Calculated properties

According to r²SCAN+rVV10, CH2ClF (P21) has a cell volume of 125.4 Å³, a number of formula units Z of 2 and a volume per atom of 12.54 Å³. According to PBE+D3(BJ), trigonal Te has a cell volume of 96.22 Å³ and a number of atoms in the cell of 3. According to r²SCAN+rVV10, Ag2 Mg1 Se4 Si1 (I-42m) has a cell volume (16 atoms) of 396.8 Å³ and a volume per atom of 24.80 Å³. At the SevenNet-l3i5 (machine-learned potential) level, B2 Co3 V1 (P6/mmm) shows a cell volume (6 atoms) of 56.09 Å³. At the PET-OMat-S (machine-learned potential) level, Ga2AlPAs2 (I-4m2) shows a cell volume (12 atoms) of 272.4 Å³. At the PET-MAD-S 1.6 (machine-learned potential) level, wurtzite BAs shows a cell volume (4 atoms) of 54.90 Å³. According to DFT-PBEsol, Ag2 Au1 Sn2 (P3m1) has a cell volume of 107.1 Å³ and a number of atoms in the cell of 5. According to DFT-r2SCAN, Cu1 Sb1 Sr1 (P63/mmc) has a cell volume of 156.6 Å³ and a number of atoms in the cell of 6. According to DFT-r2SCAN, Li2TiN2 (P-3m1) has a cell volume of 43.70 Å³ and a number of formula units Z of 1. At the DFT-PBE level, Hg1 Mg2 Te3 (Imm2) shows a cell volume (Z = 2) of 422.5 Å³ and a volume per atom of 35.21 Å³. According to SCAN, wurtzite MgTe has a cell volume of 134.8 Å³, a number of atoms in the cell of 4 and a volume per atom of 33.70 Å³. According to DFT-r2SCAN, Ga4BP4Sb (R3m) has a cell volume (hexagonal axes, Z = 3) of 602.8 Å³. According to MACE-MPA-0 (machine-learned potential), As4 P1 Sb3 (R3m) (remark: doubtful: it relaxed to a cell whose proportions differ from the given one's by over 8%) has a cell volume (hexagonal axes) of 623.4 Å³, a number of atoms in the cell of 24 and a volume per atom of 25.98 Å³. According to DFT-PBE, half-Heusler HfIrBi (F-43m) has a cell volume of 270.1 Å³ and a number of atoms in the cell of 12. At the DFT (LDA) level, As1 Ni1 S1 (Pmn21) shows a cell volume (6 atoms) of 89.54 Å³. According to DFT-PBE, Nb1 O6 Pb2 Ti1 (P4/mmm) has a cell volume (10 atoms) of 130.5 Å³ and a volume per atom of 13.05 Å³. At the PET-OMat-S (machine-learned potential) level, NbMoNiAl (F-43m) shows a cell volume of 239.9 Å³ and a number of formula units Z of 4. At the r²SCAN+rVV10 level, Ni1 Sb1 Ta1 (P63/mmc) shows a cell volume of 95.99 Å³, a number of formula units Z of 2 and a volume per atom of 16.00 Å³. According to DFT-r2SCAN, Ga1 Mg1 N1 O1 (Pca21) has a cell volume of 187.5 Å³ and a number of formula units Z of 4. According to DFT-PBEsol, Bi1 Li1 Mg1 (P4/nmm) has a cell volume of 136.0 Å³, a number of atoms in the cell of 6 and a volume per atom of 22.66 Å³. According to DFT (LDA), NaZn2Al2 (I4/mmm) has a cell volume (Z = 2) of 180.8 Å³ and a volume per atom of 18.08 Å³. At the optB88-vdW level, Li2TeI6 (P-31m) shows a cell volume (Z = 1) of 317.4 Å³. According to PBE+D3(BJ), Sb4Se3Te3 (Pm) has a cell volume of 589.7 Å³ and a number of formula units Z of 2. At the DFT-r2SCAN level, SnTiO3 (Amm2) shows a cell volume of 126.9 Å³ and a number of atoms in the cell of 10. According to SevenNet-l3i5 (machine-learned potential), MnP-type PtGe (Pnma) has a cell volume (Z = 4) of 135.5 Å³. According to DFT-r2SCAN, F12 Li2 Ni3 (P2) has a cell volume (Z = 1) of 178.7 Å³. At the PET-OMat-S (machine-learned potential) level, Cd2 P1 Pb2 Sb3 (C2) shows a cell volume of 561.9 Å³, a number of formula units Z of 2 and a volume per atom of 35.12 Å³. According to DFT (LDA), Ag3 Hg1 (Pm-3m) has a cell volume of 68.09 Å³ and a number of formula units Z of 1. At the MS1 level, KC (Immm) shows a cell volume (8 atoms) of 215.2 Å³. According to DFT-r2SCAN, Ni3 Si2 (Cmcm) has a cell volume (20 atoms) of 231.8 Å³. At the DFT-HSE06 level, Hf1 Sb1 V1 (I4/mmm) shows a cell volume (12 atoms) of 227.5 Å³. According to r²SCAN+U, Cr2 O11 Sb2 (R-3m) has a cell volume (hexagonal axes) of 653.4 Å³ and a number of formula units Z of 3.